Calculated properties

Compound, Symmetry, Method, mh* (∥ layers) [m_e], mdh* [m_e], Nv at room temperature [cm⁻³], Energy offset ΔE to the next same-spin valence band [eV], Depth of the opposite-spin valence-band top below the VBM [eV]
C34H30N2NiO12, "P-1, #2", r²SCAN+rVV10, 28, 6.7, 4.4e+20, 0.42, 0.25